PtPd3Ge4 (space group Pm, #6) was studied in PBEsol, where its volume of the unit cell (Z = 1) equals 127.4 Å³.
Within r2SCAN, Zr3SnO7 (space group Pmmn, #59) is found to have a unit-cell volume of 272.4 Å³, a number of formula units Z of 2 and a volume per atom of 12.38 Å³.
Within PET-MAD-S 1.6 (machine-learned potential), SnSi3 (space group R3m) is found to have a unit cell volume (hexagonal axes, 12 atoms) of 282.6 Å³.
Within rMS-RPBEl, HfPdNiGa (space group F-43m, #216) is found to have a unit cell volume of 240.4 Å³ and a number of formula units Z of 4.
Within SevenNet-0+D3(BJ) (machine-learned potential), AlNbO4 (space group P-4m2) is found to have a volume of the conventional unit cell of 58.88 Å³, a number of atoms in the cell of 6 and a volume per atom of 9.813 Å³.
NaAg4I5 (space group C2/m, #12) was studied in PBE, where its volume of the conventional unit cell (20 atoms) equals 602.9 Å³.
RbUCl6 (space group R-3, #148) was studied in r²SCAN+rVV10, where its unit cell volume (hexagonal axes) equals 699.6 Å³, its number of formula units Z equals 3 and its volume per atom equals 29.15 Å³.
Within HSE06, SrPt3C (space group P4mm, #99) is found to have a cell volume V of 80.84 Å³, a number of atoms in the cell of 5 and a volume per atom of 16.17 Å³.
YBr3 (yttrium tribromide) (space group P63/m, #176) was studied in PBEsol, where its unit cell volume (Z = 2) equals 232.7 Å³.
hexagonal titanium diboride was studied in PBE, where its unit-cell volume (3 atoms) equals 25.71 Å³ and its volume per atom equals 8.571 Å³.
Within r2SCAN, SrCaCd2 (space group Amm2, #38) is found to have a unit-cell volume (8 atoms) of 261.8 Å³.
Within PET-OMat-S (machine-learned potential), Pt3Ag2Cu2 (space group C2/m) is found to have a volume of the unit cell (14 atoms) of 212.1 Å³ and a volume per atom of 15.15 Å³.
Within PET-MAD-S 1.6+D3(BJ) (machine-learned potential), MgZn5S3Se3 (space group P3m1) is found to have a cell volume V of 256.1 Å³, a number of atoms in the cell of 12 and a volume per atom of 21.34 Å³.
Within vdW-DF2, LiMg3Hf4Co6 (space group Pm, #6) is found to have a unit-cell volume (Z = 1) of 235.2 Å³.
Within r²SCAN+U, YFeSc2O6 (space group Ibca) is found to have a unit cell volume of 982.4 Å³ and a number of atoms in the cell of 80.
Ni5Cu10BN (space group P3m1, #156) was studied in r2SCAN, where its volume of the conventional unit cell (Z = 1) equals 180.7 Å³ and its volume per atom equals 10.63 Å³.